Compound & Space group & Method & Result \\
\hline
Ni$_{2}$Pd$_{2}$Pt intermetallic & Immm & DFT-r2SCAN & states at the Fermi level per eV per atom of its element (Ni 3d) 1.45; states at the Fermi level per eV per atom of its element (Pd 4d) 0.74; states at the Fermi level per eV per atom of its element (Pt 5d) 0.52 \\
BiIn2S4 & Imma & r2SCAN+rVV10 & states at the Fermi level per eV per atom of its element (Bi 6s) 0.003; states at the Fermi level per eV per atom of its element (Bi 6p) 0.11; states at the Fermi level per eV per atom of its element (In 5s) 0.32; states at the Fermi level per eV per atom of its element (In 5p) 0.12; states at the Fermi level per eV per atom of its element (S 3p) 0.12 \\
BaCaAu$_{4}$Bi$_{2}$ intermetallic & R$\bar{3}$m & r2SCAN+rVV10 & states at the Fermi level per eV per atom of its element (Ba 5d) 0.49; states at the Fermi level per eV per atom of its element (Ca 3d) 0.23; states at the Fermi level per eV per atom of its element (Au 5d) 0.081; states at the Fermi level per eV per atom of its element (Bi 6s) 0.032; states at the Fermi level per eV per atom of its element (Bi 6p) 0.63 \\
yttrium iron silicide (Y$_{2}$Fe$_{3}$Si$_{5}$) & P4/mnc & DFT-r2SCAN & states at the Fermi level per eV per atom of its element (Y 4d) 0.22; states at the Fermi level per eV per atom of its element (Fe 3d) 0.51; states at the Fermi level per eV per atom of its element (Si 3p) 0.095 \\
La$_{2}$Pt$_{9}$Ga intermetallic & Cmmm & DFT-r2SCAN & states at the Fermi level per eV per atom of its element (La 5d) 0.30; states at the Fermi level per eV per atom of its element (La 4f) 0.051; states at the Fermi level per eV per atom of its element (Pt 5d) 0.43; states at the Fermi level per eV per atom of its element (Ga 4s) 0.054; states at the Fermi level per eV per atom of its element (Ga 4p) 0.30 \\
ScTa$_{2}$Al$_{4}$ intermetallic & I4/mmm & DFT-r2SCAN & states at the Fermi level per eV per atom of its element (Sc 3d) 0.57; states at the Fermi level per eV per atom of its element (Ta 5d) 0.61; states at the Fermi level per eV per atom of its element (Al 3p) 0.13 \\
potassium copper bromide (K$_{4}$Cu$_{3}$Br$_{10}$) & I4/mmm & r2SCAN+U+rVV10 & states at the Fermi level per eV per atom of its element (Cu 3d) 0.46; states at the Fermi level per eV per atom of its element (Br 4p) 0.35 \\
YbPo & Fm$\bar{3}$m & r2SCAN+rVV10 & states at the Fermi level per eV per atom of its element (Yb 5d) 0.030; states at the Fermi level per eV per atom of its element (Yb 4f) 0.51; states at the Fermi level per eV per atom of its element (Po 6p) 0.019 \\
YMgPd2 & Fm-3m & DFT-r2SCAN & states at the Fermi level per eV per atom of its element (Y 4d) 0.82; states at the Fermi level per eV per atom of its element (Pd 4d) 0.17 \\
LaAg$_{2}$Ga$_{2}$ intermetallic & P4/nmm & DFT-r2SCAN & states at the Fermi level per eV per atom of its element (La 5d) 1.13; states at the Fermi level per eV per atom of its element (La 4f) 0.10; states at the Fermi level per eV per atom of its element (Ag 4d) 0.099; states at the Fermi level per eV per atom of its element (Ga 4s) 0.045; states at the Fermi level per eV per atom of its element (Ga 4p) 0.66 \\
Ca3Ir4Ga7 & C2/m & DFT-r2SCAN & states at the Fermi level per eV per atom of its element (Ca 3d) 0.25; states at the Fermi level per eV per atom of its element (Ir 5d) 0.45; states at the Fermi level per eV per atom of its element (Ga 4s) 0.044; states at the Fermi level per eV per atom of its element (Ga 4p) 0.32 \\
LaGa$_{2}$Al intermetallic & Cmcm & DFT-r2SCAN & states at the Fermi level per eV per atom of its element (La 5d) 0.41; states at the Fermi level per eV per atom of its element (La 4f) 0.068; states at the Fermi level per eV per atom of its element (Ga 4s) 0.017; states at the Fermi level per eV per atom of its element (Ga 4p) 0.20; states at the Fermi level per eV per atom of its element (Al 3p) 0.19 \\
dysprosium manganese germanide (DyMn$_{6}$Ge$_{6}$) & P6/mmm & DFT-r2SCAN & states at the Fermi level per eV per atom of its element (Dy 5d) 0.24; states at the Fermi level per eV per atom of its element (Mn 3d) 0.38; states at the Fermi level per eV per atom of its element (Ge 4s) 0.007; states at the Fermi level per eV per atom of its element (Ge 4p) 0.098 \\
LiSrGa intermetallic & I4/mmm & DFT-r2SCAN & states at the Fermi level per eV per atom of its element (Sr 4d) 0.36; states at the Fermi level per eV per atom of its element (Ga 4s) 0.020; states at the Fermi level per eV per atom of its element (Ga 4p) 0.45 \\
calcium indium fluoride (Ca$_{13}$In$_{6}$F$_{43}$) & R3 & DFT-r2SCAN & states at the Fermi level per eV per atom of its element (Ca 3d) 0.005; states at the Fermi level per eV per atom of its element (In 5s) 0.63; states at the Fermi level per eV per atom of its element (In 5p) 0.017; states at the Fermi level per eV per atom of its element (F 2p) 0.030 \\
Ca$_{2}$Co$_{2}$SiC & Immm & DFT-r2SCAN & states at the Fermi level per eV per atom of its element (Ca 3d) 0.10; states at the Fermi level per eV per atom of its element (Co 3d) 0.36; states at the Fermi level per eV per atom of its element (Si 3p) 0.21; states at the Fermi level per eV per atom of its element (C 2p) 0.19 \\
La2NiFeO6 & C2/m & r2SCAN+U & states at the Fermi level per eV per atom of its element (La 5d) 0.006; states at the Fermi level per eV per atom of its element (La 4f) 0.005; states at the Fermi level per eV per atom of its element (Ni 3d) 0.16; states at the Fermi level per eV per atom of its element (Fe 3d) 0.14; states at the Fermi level per eV per atom of its element (O 2p) 0.13 \\
Ca3Pd4In7 & C2/m & DFT-r2SCAN & states at the Fermi level per eV per atom of its element (Ca 3d) 0.29; states at the Fermi level per eV per atom of its element (Pd 4d) 0.18; states at the Fermi level per eV per atom of its element (In 5s) 0.050; states at the Fermi level per eV per atom of its element (In 5p) 0.39 \\
RuPdGa$_{2}$ intermetallic & Fm$\bar{3}$m & DFT-r2SCAN & states at the Fermi level per eV per atom of its element (Ru 4d) 0.80; states at the Fermi level per eV per atom of its element (Pd 4d) 0.29; states at the Fermi level per eV per atom of its element (Ga 4s) 0.052; states at the Fermi level per eV per atom of its element (Ga 4p) 0.17 \\
MgRh$_{2}$Al$_{2}$ intermetallic & P4/mbm & DFT-r2SCAN & states at the Fermi level per eV per atom of its element (Rh 4d) 0.33; states at the Fermi level per eV per atom of its element (Al 3p) 0.25 \\
HfCoNiPt intermetallic & Pmmm & DFT-r2SCAN & states at the Fermi level per eV per atom of its element (Hf 5d) 0.074; states at the Fermi level per eV per atom of its element (Co 3d) 0.59; states at the Fermi level per eV per atom of its element (Ni 3d) 0.32; states at the Fermi level per eV per atom of its element (Pt 5d) 0.15 \\
Ra2AmOsO6 & Fm-3m & DFT-r2SCAN & states at the Fermi level per eV per atom of its element (Ra 6d) 0.004; states at the Fermi level per eV per atom of its element (Am 6d) 0.021; states at the Fermi level per eV per atom of its element (Am 5f) 0.31; states at the Fermi level per eV per atom of its element (Os 5d) 0.098; states at the Fermi level per eV per atom of its element (O 2p) 0.012 \\
Ti$_{8}$C$_{5}$O$_{3}$ & R$\bar{3}$m & DFT-r2SCAN & states at the Fermi level per eV per atom of its element (Ti 3d) 0.60; states at the Fermi level per eV per atom of its element (C 2p) 0.078; states at the Fermi level per eV per atom of its element (O 2p) 0.086 \\
barium lanthanum plutonium telluride (Ba$_{3}$La$_{2}$PuTe$_{6}$) & C2/m & r2SCAN+rVV10 & states at the Fermi level per eV per atom of its element (Te 5p) 0.062 \\
Y$_{2}$IrPd intermetallic & P4/mmm & DFT-r2SCAN & states at the Fermi level per eV per atom of its element (Y 4d) 0.44; states at the Fermi level per eV per atom of its element (Ir 5d) 0.24; states at the Fermi level per eV per atom of its element (Pd 4d) 0.18 \\
yttrium copper sulfide (YCu$_{2}$S$_{3}$) & C2/m & DFT-r2SCAN & states at the Fermi level per eV per atom of its element (Y 4d) 0.13; states at the Fermi level per eV per atom of its element (Cu 3d) 0.60; states at the Fermi level per eV per atom of its element (S 3p) 0.57 \\
La2Co3IrAs4 & P-4m2 & DFT-r2SCAN & states at the Fermi level per eV per atom of its element (La 5d) 0.45; states at the Fermi level per eV per atom of its element (La 4f) 0.084; states at the Fermi level per eV per atom of its element (Co 3d) 0.64; states at the Fermi level per eV per atom of its element (Ir 5d) 0.45; states at the Fermi level per eV per atom of its element (As 4s) 0.020; states at the Fermi level per eV per atom of its element (As 4p) 0.22 \\
yttrium iron carbide (Y$_{3}$FeC$_{3}$) & Cmcm & DFT-r2SCAN & states at the Fermi level per eV per atom of its element (Y 4d) 0.41; states at the Fermi level per eV per atom of its element (Fe 3d) 0.38; states at the Fermi level per eV per atom of its element (C 2p) 0.14 \\
ZrIrIn intermetallic & Pnma & DFT-r2SCAN & states at the Fermi level per eV per atom of its element (Zr 4d) 0.70; states at the Fermi level per eV per atom of its element (Ir 5d) 0.30; states at the Fermi level per eV per atom of its element (In 5s) 0.026; states at the Fermi level per eV per atom of its element (In 5p) 0.28 \\
YScAsTe & R3m & r2SCAN+rVV10 & states at the Fermi level per eV per atom of its element (Y 4d) 1.07; states at the Fermi level per eV per atom of its element (Sc 3d) 0.77; states at the Fermi level per eV per atom of its element (As 4s) 0.003; states at the Fermi level per eV per atom of its element (As 4p) 0.055; states at the Fermi level per eV per atom of its element (Te 5s) 0.004; states at the Fermi level per eV per atom of its element (Te 5p) 0.050 \\
La$_{3}$Pd$_{3}$Ga intermetallic & C2/m & DFT-r2SCAN & states at the Fermi level per eV per atom of its element (La 5d) 1.06; states at the Fermi level per eV per atom of its element (La 4f) 0.11; states at the Fermi level per eV per atom of its element (Pd 4d) 0.15; states at the Fermi level per eV per atom of its element (Ga 4s) 0.054; states at the Fermi level per eV per atom of its element (Ga 4p) 0.63 \\
Cs$_{5}$Cd$_{2}$Tl$_{11}$ intermetallic & Amm2 & DFT-r2SCAN & states at the Fermi level per eV per atom of its element (Cd 4d) 0.007; states at the Fermi level per eV per atom of its element (Tl 6s) 0.030; states at the Fermi level per eV per atom of its element (Tl 6p) 0.33 \\